Simulation summary

We ran AM05 on GeTiO4 (F-43m) and found that its cell volume V is 545.8 Å³, its number of atoms in the cell is 24 and its volume per atom is 22.74 Å³.

We ran DFT (r2SCAN) on Hf2Ni2Sn (P3m1) and found that its cell volume V is 354.4 Å³ and its number of atoms in the cell is 20.

When NaLi2Ni2O4 (C2/m) is calculated with DFT (r2SCAN), the cell volume V (36 atoms) is 371.5 Å³ and the volume per atom is 10.32 Å³.

We ran r²SCAN+U on Ba3Ti2O7 (I4/mmm) and found that its cell volume V is 342.7 Å³ and its number of atoms in the cell is 24.

We ran DFT (LDA) on 1T-titanium diselenide and found that its cell volume V (3 atoms) is 59.23 Å³ and its volume per atom is 19.74 Å³.

We ran DFT-PBEsol on chalcopyrite NaPN2 and found that its cell volume V is 173.7 Å³ and its number of formula units Z is 4.

When Nb2MnFeIr2Al2 (P-4m2) is calculated with DFT (r2SCAN), the cell volume V is 118.3 Å³ and the number of atoms in the cell is 8.

When YAgCuPb (F-43m) is calculated with DFT-PBEsol, the cell volume V is 322.0 Å³ and the number of formula units Z is 4.